Formula	Symmetry	Functional	Result
AgPbBrCl2	Pm	HSE06	unit-cell volume (5 atoms) 172.7 Å³
alpha-zirconium monosilicide	-	GGA-PBE	unit-cell volume (Z = 4) 142.1 Å³; volume per atom 17.76 Å³
Rb<sub>4</sub>BeAsP	R3m, No. 160	r²SCAN	unit-cell volume (hexagonal axes) 785.9 Å³; number of atoms in the cell 21
SrRh<sub>2</sub>SnSb	P4/nmm, No. 129	r²SCAN	unit-cell volume (10 atoms) 219.9 Å³
La<sub>3</sub>Mg	Pm-3m, No. 221	optB88-vdW	unit-cell volume (4 atoms) 138.6 Å³
Pd2Pt6In	Imm2	GGA-PBEsol	unit-cell volume (Z = 2) 275.0 Å³
lithium hydrosulfide	Pmc2<sub>1</sub>, No. 26	GGA-PBE	unit-cell volume (Z = 4) 192.1 Å³
SrIrCoB2	I-4m2	r²SCAN	unit-cell volume (10 atoms) 150.9 Å³